With r2SCAN, we obtain for epsilon-Ag3Sn (Pmmn) a volume of the conventional unit cell of 150.7 Å³ and a number of atoms in the cell of 8.
With Stillinger-Weber (force field), we obtain for Cd$_{2}$STe (R3m, No. 160) a unit cell volume (hexagonal axes) of 699.1 Å³ and a number of atoms in the cell of 24.
Calculations on SnPbYI$_{7}$ (Cm, No. 8) with PBEsol yield a unit cell volume of 799.6 Å³, a number of formula units Z of 2 and a volume per atom of 39.98 Å³.
With r2SCAN, we obtain for B2 CoAl (Pm-3m) a cell volume of 22.46 Å³ and a number of atoms in the cell of 2.